crystal & space group & theory & C_abs/V of a small sphere in water (400–700 nm) [μm²/μm³] & C_abs/V of a small sphere in water (700–1350 nm) [μm²/μm³] \\
\hline
Ge₆La₂Zn₃ & Cmcm, No. 63 & r2SCAN & 8.8 & 2.9 \\
As₂LaNi₂ & I4/mmm, No. 139 & r2SCAN & 21 & 6.0 \\
Ba₂Pt₄Sn₃Y & P-4m2, No. 115 & r2SCAN & 22 & 7.3 \\
B₂Ir₃Mg & P6/mmm, No. 191 & r2SCAN & 12 & 8.5 \\
Bi₅GaPd₄ & C2/m, No. 12 & r2SCAN & 15 & 4.6 \\
Sr2Al2Br & R-3m & r2SCAN+rVV10 & 20 & 3.8 \\
BGeLa₂Rh₆ & Pmmn, No. 59 & r2SCAN & 14 & 3.8 \\
Cu2GaAl & Pmmn & r2SCAN & 7.2 & 3.1 \\
LaNi₂Zn₁₀ & Fmmm, No. 69 & r2SCAN & 14 & 4.3 \\
Ag₂Hf₃In₃ & Immm, No. 71 & r2SCAN & 13 & 4.8 \\
Ca₃Ir₄Si₄ & Immm, No. 71 & r2SCAN & 19 & 5.3 \\
CoHfInRu & F-43m, No. 216 & r2SCAN & 12 & 4.5 \\
AuLa₂Pd & Amm2, No. 38 & r2SCAN & 23 & 7.4 \\
Ca2MgPd3As4 & P-4m2 & r2SCAN & 22 & 8.8 \\
LaHfAs2 & R-3m & r2SCAN & 12 & 12 \\
BCZr₂ & Cmcm, No. 63 & r2SCAN & 13 & 6.0 \\